DFT results

[HSE] tetragonal Li3SbTe4 (I-42m): conventional cell volume = 515.1 Å³, number of formula units Z = 2
[r²SCAN] trigonal CoNiAs2 (cobalt nickel arsenide) (P-3m1): conventional cell volume (Z = 1) = 55.04 Å³
[r²SCAN+rVV10] SrCa3Se4 (R-3m): conventional cell volume (hexagonal axes) = 646.1 Å³, number of formula units Z = 3
[r²SCAN+U] BaY2CoO5 (P21/c): conventional cell volume = 497.5 Å³, number of atoms in the cell = 36, volume per atom = 13.82 Å³
[r²SCAN] Ba4V2Se5S3 (P1): conventional cell volume = 418.0 Å³, number of formula units Z = 1, volume per atom = 29.86 Å³
[r²SCAN+rVV10] Sc3InS6 (C2/c): conventional cell volume = 862.4 Å³, number of atoms in the cell = 40
[r²SCAN] GdNbVN4 (Cmc21): conventional cell volume (28 atoms) = 317.5 Å³
[HSE06+D3] trigonal ZrZnPN (P3m1): conventional cell volume = 60.44 Å³, number of formula units Z = 1
[PET-OMAD-S (machine-learned potential)] ScCoC2 (Amm2): conventional cell volume = 81.12 Å³, number of atoms in the cell = 8
[r²SCAN] tetragonal Sr2YCu2NbO8 (P4/mmm): conventional cell volume = 174.4 Å³, number of atoms in the cell = 14, volume per atom = 12.46 Å³
[HSE] tetragonal IrCu8 intermetallic (I4/mmm): conventional cell volume = 219.8 Å³, number of formula units Z = 2
[r²SCAN+rVV10] Mo2TeS3 (P3m1): conventional cell volume (6 atoms) = 118.2 Å³, volume per atom = 19.70 Å³
[r²SCAN+rVV10] triclinic K9Hg5TlTe5 (potassium mercury thallium telluride) (P1): conventional cell volume = 696.8 Å³, number of atoms in the cell = 20
[MACE-MPA-0 (machine-learned potential)] Hf2Ir (I4/mcm): conventional cell volume (Z = 4) = 238.4 Å³, volume per atom = 19.87 Å³
[PET-OMat-S+D3(BJ) (machine-learned potential)] monoclinic Ba2PbZr3O9 (barium lead zirconium oxide) (C2): conventional cell volume = 446.0 Å³, number of formula units Z = 2, volume per atom = 14.87 Å³
[HSE] rhombohedral Li3WO3F3 (R3): conventional cell volume (hexagonal axes, 30 atoms) = 311.4 Å³